Calculated properties

Q: What does PBEsol+DMFT give for Co2IrZn in P4/mmm?
A: The Sommerfeld coefficient is 72.36 mJ/(mol K²).